Computed values

monoclinic Zr₂Rh₃Zn₂ (space group C2/m) was studied in r2SCAN meta-GGA (remark: metallic, and in good metals electrons carry most of the heat), where its Pugh's ratio B/G equals 2.55, its longitudinal elastic wave velocity (v_l) equals 5.00 km/s, its shear wave velocity equals 2.54 km/s, its average acoustic velocity equals 2.84 km/s, its θ_D equals 334 K and its lower limit of lattice thermal conductivity equals 0.87 W/m-K.
monoclinic Ba₂InGa₂Sb₄ (space group C2/m) was studied in r2SCAN+rVV10 (remark: metallic, and in good metals electrons carry most of the heat), where its Pugh's ratio B/G equals 1.76, its longitudinal elastic wave velocity (v_l) equals 3.29 km/s, its shear wave velocity equals 1.87 km/s, its average acoustic velocity equals 2.08 km/s, its θ_D equals 197 K and its lower limit of lattice thermal conductivity equals 0.40 W/m-K.
In the lab, Ge (Fd-3m) shows a longitudinal speed of sound of 5.18 km/s (293 K) and a transverse speed of sound of 3.26 km/s. In the lab, Ge (diamond, Fd-3m) shows a Debye temperature of 370 K (0 K). Within r2SCAN meta-GGA, 4H-germanium is found to have a Pugh's ratio B/G of 1.29, a longitudinal elastic wave velocity (v_l) of 5.24 km/s, a shear wave velocity of 3.23 km/s, an average acoustic velocity of 3.57 km/s, a θ_D of 374 K and a lower limit of lattice thermal conductivity of 0.81 W/m-K.
tetragonal TiNiRh₄Zn₂ (space group P4/mmm) was studied in r2SCAN meta-GGA (remark: metallic, and in good metals electrons carry most of the heat), where its Pugh's ratio B/G equals 2.36, its longitudinal elastic wave velocity (v_l) equals 5.73 km/s, its shear wave velocity equals 2.98 km/s, its average acoustic velocity equals 3.34 km/s, its θ_D equals 419 K and its lower limit of lattice thermal conductivity equals 1.2 W/m-K.
Within r2SCAN meta-GGA, rhombohedral LaCuAu₄Ga₂ (space group R-3m) (remark: metallic, and in good metals electrons carry most of the heat) is found to have a Pugh's ratio B/G of 3.84, a longitudinal elastic wave velocity (v_l) of 3.38 km/s, a shear wave velocity of 1.49 km/s, an average acoustic velocity of 1.68 km/s, a θ_D of 187 K and a lower limit of lattice thermal conductivity of 0.50 W/m-K.
Within r2SCAN meta-GGA, triclinic La₂Ru₂In₃ (space group P-1) (remark: metallic, and in good metals electrons carry most of the heat) is found to have a Pugh's ratio B/G of 2.31, a longitudinal elastic wave velocity (v_l) of 3.87 km/s, a shear wave velocity of 2.03 km/s, an average acoustic velocity of 2.27 km/s, a θ_D of 236 K and a lower limit of lattice thermal conductivity of 0.54 W/m-K.
orthorhombic La₂Ni₂Al (space group Immm) was studied in r2SCAN meta-GGA (remark: metallic, and in good metals electrons carry most of the heat), where its Pugh's ratio B/G equals 3.12, its longitudinal elastic wave velocity (v_l) equals 3.95 km/s, its shear wave velocity equals 1.87 km/s, its average acoustic velocity equals 2.10 km/s, its θ_D equals 228 K and its lower limit of lattice thermal conductivity equals 0.56 W/m-K.
Within r2SCAN+U, monoclinic LiFeF₄ (space group C2/c) is found to have a Pugh's ratio B/G of 1.53, a longitudinal elastic wave velocity (v_l) of 5.06 km/s, a shear wave velocity of 2.99 km/s, an average acoustic velocity of 3.31 km/s, a θ_D of 414 K and a lower limit of lattice thermal conductivity of 1.1 W/m-K.
Within r2SCAN meta-GGA, cubic Ca₆Sn₂NF (space group Fm-3m) is found to have a Pugh's ratio B/G of 1.18, a longitudinal elastic wave velocity (v_l) of 5.44 km/s, a shear wave velocity of 3.44 km/s, an average acoustic velocity of 3.78 km/s, a θ_D of 394 K and a lower limit of lattice thermal conductivity of 0.84 W/m-K.
Within r2SCAN+rVV10, monoclinic C₁₆H₁₆I₂O₁₄Zn₂ (space group C2) is found to have a Pugh's ratio B/G of 1.97, a longitudinal elastic wave velocity (v_l) of 3.76 km/s, a shear wave velocity of 2.07 km/s, an average acoustic velocity of 2.30 km/s, a θ_D of 304 K and a lower limit of lattice thermal conductivity of 0.86 W/m-K.
Within r2SCAN meta-GGA, monoclinic Cs₃AlGe₂O₇ (space group C2/c) is found to have a Pugh's ratio B/G of 2.43, a longitudinal elastic wave velocity (v_l) of 3.43 km/s, a shear wave velocity of 1.77 km/s, an average acoustic velocity of 1.98 km/s, a θ_D of 218 K and a lower limit of lattice thermal conductivity of 0.53 W/m-K.
cubic NiPdCuZn (space group F-43m) was studied in r2SCAN meta-GGA (remark: metallic, and in good metals electrons carry most of the heat), where its Pugh's ratio B/G equals 3.21, its longitudinal elastic wave velocity (v_l) equals 5.02 km/s, its shear wave velocity equals 2.35 km/s, its average acoustic velocity equals 2.65 km/s, its θ_D equals 340 K and its lower limit of lattice thermal conductivity equals 1.0 W/m-K.
Within r2SCAN meta-GGA, olshanskyite (Ca₂[B₃O₃(OH)₆](OH)·3H₂O) is found to have a Pugh's ratio B/G of 1.75, a longitudinal elastic wave velocity (v_l) of 6.44 km/s, a shear wave velocity of 3.67 km/s, an average acoustic velocity of 4.07 km/s, a θ_D of 608 K and a lower limit of lattice thermal conductivity of 1.9 W/m-K.
monoclinic Y₃ZnGa₃ (space group C2/m) was studied in r2SCAN meta-GGA (remark: metallic, and in good metals electrons carry most of the heat), where its Pugh's ratio B/G equals 1.41, its longitudinal elastic wave velocity (v_l) equals 5.03 km/s, its shear wave velocity equals 3.04 km/s, its average acoustic velocity equals 3.36 km/s, its θ_D equals 357 K and its lower limit of lattice thermal conductivity equals 0.79 W/m-K.
Na3NiH5 (space group Cmcm) was studied in r2SCAN meta-GGA, where its Pugh's ratio B/G equals 1.47, its longitudinal elastic wave velocity (v_l) equals 5.27 km/s, its shear wave velocity equals 3.15 km/s, its average acoustic velocity equals 3.48 km/s, its θ_D equals 471 K and its lower limit of lattice thermal conductivity equals 1.3 W/m-K.
Within r2SCAN+rVV10, rhombohedral Ba₈SrSb₆ (space group R-3) is found to have a Pugh's ratio B/G of 2.19, a longitudinal elastic wave velocity (v_l) of 3.10 km/s, a shear wave velocity of 1.65 km/s, an average acoustic velocity of 1.84 km/s, a θ_D of 156 K and a lower limit of lattice thermal conductivity of 0.29 W/m-K.
orthorhombic EuAuIn (space group Pnma) was studied in r2SCAN meta-GGA (remark: metallic, and in good metals electrons carry most of the heat), where its Pugh's ratio B/G equals 3.01, its longitudinal elastic wave velocity (v_l) equals 2.98 km/s, its shear wave velocity equals 1.43 km/s, its average acoustic velocity equals 1.61 km/s, its θ_D equals 164 K and its lower limit of lattice thermal conductivity equals 0.38 W/m-K.
monoclinic CaY₅Bi₆ (space group C2/m) was studied in r2SCAN+rVV10 (remark: metallic, and in good metals electrons carry most of the heat), where its Pugh's ratio B/G equals 1.88, its longitudinal elastic wave velocity (v_l) equals 3.53 km/s, its shear wave velocity equals 1.97 km/s, its average acoustic velocity equals 2.19 km/s, its θ_D equals 207 K and its lower limit of lattice thermal conductivity equals 0.42 W/m-K.
orthorhombic Y₂NiPtSi₄ (space group Amm2) was studied in r2SCAN meta-GGA (remark: metallic, and in good metals electrons carry most of the heat), where its Pugh's ratio B/G equals 2.15, its longitudinal elastic wave velocity (v_l) equals 5.70 km/s, its shear wave velocity equals 3.05 km/s, its average acoustic velocity equals 3.41 km/s, its θ_D equals 394 K and its lower limit of lattice thermal conductivity equals 0.99 W/m-K.
tetragonal MgPd₇Si₂ (space group I4/mmm) was studied in r2SCAN meta-GGA (remark: metallic, and in good metals electrons carry most of the heat), where its Pugh's ratio B/G equals 2.84, its longitudinal elastic wave velocity (v_l) equals 5.12 km/s, its shear wave velocity equals 2.51 km/s, its average acoustic velocity equals 2.82 km/s, its θ_D equals 338 K and its lower limit of lattice thermal conductivity equals 0.92 W/m-K.
monoclinic C₄H₁₂Br₄Se₂Te (space group P2₁/c) was studied in r2SCAN+rVV10, where its Pugh's ratio B/G equals 2.68, its longitudinal elastic wave velocity (v_l) equals 2.27 km/s, its shear wave velocity equals 1.13 km/s, its average acoustic velocity equals 1.27 km/s, its θ_D equals 152 K and its lower limit of lattice thermal conductivity equals 0.41 W/m-K.
Within r2SCAN meta-GGA, rhombohedral Sr₃Rh₇P₂ (space group R-3m) (remark: metallic, and in good metals electrons carry most of the heat) is found to have a Pugh's ratio B/G of 2.23, a longitudinal elastic wave velocity (v_l) of 4.64 km/s, a shear wave velocity of 2.46 km/s, an average acoustic velocity of 2.75 km/s, a θ_D of 312 K and a lower limit of lattice thermal conductivity of 0.77 W/m-K.
Within r2SCAN+rVV10, monoclinic Cs₃Rb₂TlCl₆ (space group C2/m) is found to have a Pugh's ratio B/G of 2.54, a longitudinal elastic wave velocity (v_l) of 2.76 km/s, a shear wave velocity of 1.40 km/s, an average acoustic velocity of 1.57 km/s, a θ_D of 140 K and a lower limit of lattice thermal conductivity of 0.28 W/m-K.
Within r2SCAN meta-GGA, Sr3GeO5 (space group P4/ncc) is found to have a Pugh's ratio B/G of 1.26, a longitudinal elastic wave velocity (v_l) of 4.71 km/s, a shear wave velocity of 2.93 km/s, an average acoustic velocity of 3.23 km/s, a θ_D of 386 K and a lower limit of lattice thermal conductivity of 0.95 W/m-K.